First-principles data

Within DFT-r2SCAN, L12 MnPt3 (Pm-3m) is found to have a unit cell volume (Z = 1) of 59.72 Å³ and a volume per atom of 14.93 Å³.
SrRuO3 (Pnma) was studied in DFT-r2SCAN, where its cell volume (Z = 4) equals 242.6 Å³.
Within r2SCAN+U, CsFeO2 (Ima2) is found to have a volume of the unit cell (16 atoms) of 297.3 Å³.
WHf2SiO8 (Pm) was studied in PET-OMAD-S (machine-learned potential), where its conventional cell volume equals 131.1 Å³ and its number of formula units Z equals 1.
Ni2Au (P-3) was studied in DFT-r2SCAN, where its volume of the unit cell (Z = 24) equals 930.2 Å³.
Within DFT-PBE, SnGe2S3 (P-3m1) is found to have a unit cell volume (6 atoms) of 129.3 Å³.
ordered P2Se0.25S0.75 (Cm) was studied in PET-MAD-S 1.6+D3(BJ) (machine-learned potential), where its cell volume V (24 atoms) equals 473.8 Å³.
Within DFT-r2SCAN, YSc2Pd4In (R-3m) is found to have a cell volume V (hexagonal axes, 24 atoms) of 445.5 Å³.
Ga2AlPAs2 (Imm2) was studied in MACE-MPA-0 (machine-learned potential), where its unit cell volume equals 270.9 Å³ and its number of formula units Z equals 2.
CeRuSn (Pnma) was studied in DFT-r2SCAN, where its unit cell volume (Z = 4) equals 269.2 Å³.
Sr2SiF8 (C2/m) was studied in SCAN+rVV10, where its volume of the conventional unit cell (22 atoms) equals 305.0 Å³ and its volume per atom equals 13.86 Å³.
Within DFT-HSE06, CsKCuBrCl6 (P4/nmm) is found to have a cell volume V of 626.8 Å³ and a number of atoms in the cell of 20.
BaCa2Ni3Sn3Ge6 (Fmm2) was studied in SevenNet-l3i5 (machine-learned potential), where its unit cell volume equals 1272 Å³, its number of atoms in the cell equals 60 and its volume per atom equals 21.21 Å³.
Within DFT-PBEsol, Na2Pt (P63/mmc) is found to have a volume of the unit cell (Z = 2) of 124.1 Å³.
Within DFT-PBE, α-AuTi3 (Pm-3m) is found to have a cell volume (4 atoms) of 67.59 Å³.
Within DFT (LDA), Te2AsPI2 (Pm) is found to have a volume of the conventional unit cell of 176.7 Å³ and a number of formula units Z of 1.